{"formula": "amorphous AlN", "case": "interstitial Co", "xc": "hybrid DFT (HSE06)", "remark": "this method failed its lab check in oxides; a learned potential made the glass", "standard deviation of the thermodynamic transition level ε(+2/+1) with respect to the VBM, over sites [eV]": 0.41, "standard deviation of the thermodynamic transition level ε(+1/0) with respect to the VBM, over sites [eV]": 0.26}
{"formula": "Gd3ReO7", "sg": "Cmcm", "xc": "DFT (r2SCAN)", "largest sphere-integrated spin magnetic moment [Bohr magnetons]": 6.87, "average spin splitting in the highest 1 eV of occupied states [eV]": 0.010, "mean spin-splitting energy over the first 1 eV of the unoccupied bands [eV]": 0.003, "stabilization energy of the best altermagnetic state over the best competing magnetic state [meV per magnetic atom]": 0.2}
{"formula": "Nb3Fe8Zn", "sg": "R3m", "xc": "DFT (r2SCAN)", "plasma energy ħω_p [eV]": 2.68, "v_F,rms [×10⁵ m/s]": 2.11, "ρ_0λ product [×10⁻¹⁶ Ω m²]": 16.3, "lowest free-carrier plasma energy [eV]": 2.46, "highest plasma frequency ω_p in any direction [eV]": 2.78, "ρλ product along the best axis [×10⁻¹⁶ Ω m²]": 14.9}
{"formula": "Hg6SeSTe4", "sg": "C2", "xc": "rVV10", "calculated band gap [eV]": 0.84}
{"formula": "Sr3Cu2O5", "sg": "Immm", "case": "(112)-oriented surface, top layer SrO, then Cu, from the bulk band edges", "xc": "hybrid DFT (HSE06)", "surface ionization potential (IP) [eV]": 4.16}
{"formula": "ordered Ta1.5Nb0.5MoCN2", "sg": "Amm2", "xc": "r2SCAN, with independent particles", "k (film, λ = 365 nm)": 2.21, "refractive index n of the film at 365 nm": 4.01}
{"formula": "Ag2ZnAuCl6", "sg": "P1", "xc": "r2SCAN+rVV10 shifted to the HSE06 gap", "n_∞": 2.07, "high-frequency dielectric constant": 4.27, "refractive index at a wavelength of 589 nm": 1.93, "birefringence Δn at long wavelengths": 0.395, "birefringence Δn at 589 nm": 0.608, "direct absorption edge (α = 1 μm⁻¹) [eV]": 1.74}
{"formula": "ZrCuSn2", "sg": "P4/nmm", "xc": "DFT (r2SCAN)", "rms thermal displacement of Zr atoms parallel to c at 298 K [Å]": 0.080, "root mean square atomic displacement (Zr, ⊥ c, 298 K) [Å]": 0.077, "rms thermal displacement of Cu atoms parallel to c at 298 K [Å]": 0.102, "root mean square atomic displacement (Cu, ⊥ c, 298 K) [Å]": 0.131, "rms thermal displacement of Sn atoms parallel to c at 298 K [Å]": 0.115, "root mean square atomic displacement (Sn, ⊥ c, 298 K) [Å]": 0.080}
{"formula": "Zr6MoPd", "sg": "I4/mmm", "xc": "DFT (r2SCAN)", "plasma energy ħω_p [eV]": 3.66, "v_F,rms [×10⁵ m/s]": 2.96, "ρ_0λ product [×10⁻¹⁶ Ω m²]": 12.6, "lowest free-carrier plasma energy [eV]": 2.93, "highest plasma frequency ω_p in any direction [eV]": 3.97, "ρλ product along the best axis [×10⁻¹⁶ Ω m²]": 11.2}
{"formula": "In2Sn", "sg": "P63/mmc", "xc": "LDA (VWN)", "density of states within about 0.2 eV of the Fermi energy [states/eV per atom]": 0.474}
{"formula": "GeS2 (germanium disulfide)", "sg": "Fdd2", "case": "substitutional lithium impurity at the germanium site (LiGe) (site 1 of 2), 1 of 12 replaced", "xc": "N12", "remark": "doubtful: it includes the strain energy of another functional's geometry", "substitutional energy [eV]": 2.08}
{"formula": "Ti3V3C2N4", "sg": "P3m1", "xc": "MACE-MPA-0 (machine-learned potential)", "lowest q = 0 optical phonon frequency ν_opt (minus sign if imaginary) [cm^-1]": 96.45}
{"formula": "Ni3N(10-11) (P6322)/MgCN2(11-20) (R-3m)", "xc": "r2SCAN+rVV10", "remark": "this method failed a lab check: work of separation", "interfacial work of separation [J/m2]": 1.25}
{"formula": "ordered CdMnSe0.5Te1.5", "sg": "P3m1", "xc": "r2SCAN+rVV10", "remark": "not the ground state", "hole eff. mass (directional harmonic avg.) [m₀]": 0.283, "maximum local spin moment [Bohr magnetons]": 4.567}
{"formula": "U2Ru2Sn", "sg": "P4/mbm", "case": "119Sn nuclear gamma resonance (NGR) spectrum", "xc": "DFT (r2SCAN)", "Sn isomer shift relative to CaSnO3 or SnO2 [mm/s]": 1.79, "Mössbauer quadrupole splitting of tin [mm/s]": -0.81, "electric field gradient V_zz at Sn [×10²¹ V/m²]": 9.79, "EFG asymmetry parameter η at the Sn site": 0.00}
{"formula": "Y4SnAsTe2", "sg": "P2/m", "xc": "r2SCAN+rVV10", "electric field gradient V_zz at Sn [×10²¹ V/m²]": 1.22, "EFG asymmetry parameter η at the Sn site": 0.26, "electric field gradient V_zz at As [×10²¹ V/m²]": -1.42, "EFG asymmetry parameter η at the As site": 0.87, "magnitude of the As quadrupole coupling constant [MHz]": 10.6, "maximum arsenic nuclear quadrupole resonance (NQR) frequency [MHz]": 5.95}
{"formula": "Li3Rh2Zn", "sg": "Fddd", "xc": "DFT (r2SCAN)", "unscreened free-electron (Drude) plasma energy [eV]": 3.20, "smallest principal value of unscreened ħω_p [eV]": 2.17, "lowest bulk plasmon energy [eV]": 8.04, "fraction of incident sunlight absorbed by an opaque specimen [%]": 42, "daylight transmittance of a 10 nm film [%]": 20, "spectral width of the hyperbolic regime [eV]": 0.00}
{"formula": "La4CuSi3", "sg": "Pmm2", "xc": "DFT (r2SCAN)", "electric field gradient V_zz at Cu [×10²¹ V/m²]": 6.24, "EFG asymmetry parameter η at the Cu site": 0.61, "magnitude of the Cu quadrupole coupling constant [MHz]": 33.2, "maximum copper nuclear quadrupole resonance (NQR) frequency [MHz]": 17.6}
{"formula": "K2Mg2AsP", "sg": "P4mm", "case": "interstitial H, in the growth that favours it most", "xc": "r2SCAN+rVV10 with HSE06 band edges", "remark": "further charges may be stable", "formation energy in the +1 charge state with the Fermi level at the valence band maximum [eV]": 0.34, "formation energy in the -1 charge state with the Fermi level at the valence band maximum [eV]": 3.22}
{"formula": "ZrFeRh4", "sg": "F-43m", "xc": "SevenNet-0 (machine-learned potential)", "cell volume per atom [Å³ per atom]": 15.7}
{"formula": "UCdO4", "sg": "Cmmm", "case": "uniaxial strain ∥ [001]: +0.8%", "xc": "PET-MAD-S 1.6 (machine-learned potential)", "total energy per atom referenced to zero strain [meV atom⁻¹]": 0.701, "uniaxial stress σ (positive in tension) [GPa]": 2.021}
{"formula": "La2AgAuGe2", "sg": "P3m1", "xc": "DFT (r2SCAN)", "electronic DOS at the Fermi energy [per eV per atom]": 0.12}
{"formula": "SrCuF5", "sg": "C2/c", "xc": "DFT (r2SCAN)", "theoretical density [g/cc]": 3.83}
{"formula": "CsNaCaI4", "sg": "Pnma", "case": "temperature: 300", "xc": "Boltzmann equation in PET-MAD, on a structure that the potential relaxed and DFT didn't", "MLIP-BTE fraction of phonon thermal conductivity arising from intermode tunneling at 300 K [%]": 28.00, "4-phonon scattering normalised by total scattering for heat-transporting modes at 300 K (phonon Boltzmann equation, MLFF) [%]": 15.0, "cutoff MFP giving half of the total lattice thermal conductivity at 300 K by the BTE with a machine-learned force field [nm]": 5.2, "MLIP lattice thermal conductivity in the a direction at 300 K from the phonon BTE [W/m·K]": 0.27, "bb component of the lattice thermal conductivity tensor at 300 K (BTE with MLIP force constants) [W/m·K]": 0.61, "lattice thermal conductivity κ_L in the c direction at 300 K from the phonon BTE with a machine learning interatomic potential [W/m·K]": 0.22}
{"formula": "ordered Hf0.5Zr0.5O2", "sg": "Cmmm", "case": "substitutional tantalum impurity at the zirconium site (TaZr)", "xc": "hybrid DFT (HSE06)", "(+/0) level relative to the valence band maximum [eV]": 4.42, "(+/0) level's depth below the conduction band minimum [eV]": 0.89}
{"formula": "Na5InS4", "sg": "P21/m", "xc": "DFT (r2SCAN)", "electron DOS effective mass [m₀]": 0.32, "N_c at 300 K [cm^-3]": 4.4e+18, "energy separation to the next conduction band [eV]": 1.09, "effective mass of a hole (m*_h) [m₀]": 1.1, "hole DOS mass m_dh [m₀]": 1.4, "hole effective density of states (Nv) at 300 K [cm^-3]": 4.4e+19}
{"formula": "La2CoCuC", "sg": "P4/mmm", "xc": "DFT (r2SCAN)", "enthalpy of formation [eV/atom]": -0.17}
{"formula": "Na4ScPu3Se8", "sg": "R-3m", "xc": "r2SCAN+rVV10", "saturation magnetization [T]": 0.43}
{"formula": "Rb2WCl4F2", "sg": "C2/m", "xc": "hybrid DFT (HSE06)", "calculated band gap [eV]": 1.78}
{"formula": "Mg2TeO5", "sg": "Cmcm", "xc": "DFT (r2SCAN)", "static dielectric constant ε_0": 9.6}
{"formula": "SnTaV3O12", "sg": "R3c", "xc": "DFT (r2SCAN)", "mean atoms-in-molecules (AIM) charge on Sn [e]": 2.73, "mean atoms-in-molecules (AIM) charge on Ta [e]": 3.11, "mean atoms-in-molecules (AIM) charge on V [e]": 2.33, "mean atoms-in-molecules (AIM) charge on O [e]": -1.07}
{"formula": "Sc6Cu2Zn", "sg": "Immm", "xc": "DFT (r2SCAN)", "abs. cross section per particle volume (small sphere in water, 400–700 nm) [μm²/μm³]": 23, "abs. cross section per particle volume (small sphere in water, 700–1350 nm) [μm²/μm³]": 5.4}